DFT results

## monoclinic Pt₂SnSb₃ (space group #6)
r2SCAN results
energy above hull (E_hull): 0.0 meV atom⁻¹
E_coh per atom: 4.23 eV atom⁻¹
DOS at the Fermi level: 0.23 per eV per atom
unenhanced Sommerfeld coefficient γ: 3.18 mJ/(mol K²)
crystal density: 10.22 g/cm3
formation energy E_f calculated with spin–orbit coupling (SOC): -0.503 eV atom⁻¹

## tetragonal Ba₂AuIn₁₂ (space group #125)
r2SCAN results
energy above hull (E_hull): 14 meV atom⁻¹
E_coh per atom: 2.81 eV atom⁻¹
DOS at the Fermi level: 0.34 per eV per atom
unenhanced Sommerfeld coefficient γ: 12.2 mJ/(mol K²)
crystal density: 7.21 g/cm3
formation energy E_f calculated with spin–orbit coupling (SOC): -0.399 eV atom⁻¹

## orthorhombic SrAgZn (space group #44)
r2SCAN results
energy above hull (E_hull): 11 meV atom⁻¹
E_coh per atom: 2.31 eV atom⁻¹
DOS at the Fermi level: 0.54 per eV per atom
unenhanced Sommerfeld coefficient γ: 3.81 mJ/(mol K²)
crystal density: 5.86 g/cm3

## Y2Mg3Ag2 (space group C2/m)
r2SCAN results
energy above hull (E_hull): 11 meV atom⁻¹
E_coh per atom: 2.97 eV atom⁻¹
DOS at the Fermi level: 0.63 per eV per atom
unenhanced Sommerfeld coefficient γ: 10.43 mJ/(mol K²)
crystal density: 4.75 g/cm3

## hexagonal niobium monosulfide (NbS) (space group #187), +0.75% biaxial strain in the (0001) plane
PBEsol+DMFT results
electronic specific heat coefficient Cel/T: 3.782 mJ/(mol K²)

## tetragonal MgPd₁₂Au₃ (space group #123)
r2SCAN results
energy above hull (E_hull): 10 meV atom⁻¹
E_coh per atom: 3.99 eV atom⁻¹
DOS at the Fermi level: 1.06 per eV per atom
unenhanced Sommerfeld coefficient γ: 40.0 mJ/(mol K²)
crystal density: 12.72 g/cm3
formation energy E_f calculated with spin–orbit coupling (SOC): -0.171 eV atom⁻¹

## orthorhombic ordered Sr₀.₅Ca₁.₅Si (space group #26)
r2SCAN results
constant-volume heat capacity at 50 K: 21.9 J/(mol K)
constant-volume heat capacity at 100 K: 48.6 J/(mol K)
constant-volume heat capacity at 200 K: 66.3 J/(mol K)
constant-volume heat capacity at 298 K: 70.8 J/(mol K)
constant-volume heat capacity at 600 K: 73.8 J/(mol K)
constant-volume heat capacity at 1000 K: 74.4 J/(mol K)

## Ti5Cu8Ga3 (space group Pm-3m)
PBEsol, quasi-harmonic to first order, at constant pressure, with the electrons' part, if any results
isobaric heat capacity Cp at 300 K (PBEsol): 394 J/(mol K)